## TaSbO5 in C2/c, #15, n-type conduction
r2SCAN + SOC results
Seebeck coefficient at 300 K (doping 1e+18 per cm³): -509 μV/K
Seebeck coefficient at 300 K (doping 1e+19 per cm³): -313 μV/K
Seebeck coefficient at 300 K (doping 1e+20 per cm³): -137 μV/K
Seebeck coefficient at 300 K (doping 1e+21 per cm³): -49 μV/K

## BaSi in Cmcm
r2SCAN meta-GGA results
formation energy: -0.5 eV/atom

## Cs2ThSnTe4 in P2/m, #10
r2SCAN + SOC results
valence spin splitting: 0.00 meV
valence spin splitting coefficient α: 0.00 eV Å
conduction spin splitting: 0.00 meV
conduction spin splitting coefficient α: 0.00 eV Å

## Cu2As2Se5 in C2/m, #12, at T = 300 K
r2SCAN+rVV10 results
median free path (heat carriers): 13 nm
median speed (heat carriers): 1.7 km/s
median lifetime (heat carriers): 6.9 ps

## Zn4SSeTe2 in P3m1
DFT (PBEsol) results
hole mass (harmonic mean over directions): 0.221 m_e
shear modulus (Hill average): 26.21 GPa
Young's modulus (Hill average): 68.34 GPa
elastic constant C11: 94.24 GPa
elastic constant C12: 41.83 GPa

## TlGaF6 in R-3, #148
DFT (PBEsol) results
mean electronic relative permittivity: 2.761
long-wavelength refractive index (mean over directions): 1.662
birefringence (extraordinary less ordinary index): 0.026

## vacancy-ordered double perovskite Cs2TeBr6
r2SCAN meta-GGA results
formation energy: -1.2 eV/atom

## Ba2CaO2F2 in I4/mmm, #139, (101) surface, half a layer of CaO termination above F, from the bulk band edges
r2SCAN meta-GGA results
surface electron affinity: 0.4 eV